Computed values

At the DFT-PBE level, C6Fe10Pd12V (space group F-43m) shows a unit-cell volume of 1380 Å³, a number of atoms in the cell of 116 and a volume per atom of 11.90 Å³.
According to DFT (LDA), TiAl2 (space group Cmmm) has a unit-cell volume of 181.7 Å³, a number of formula units Z of 4 and a volume per atom of 15.14 Å³.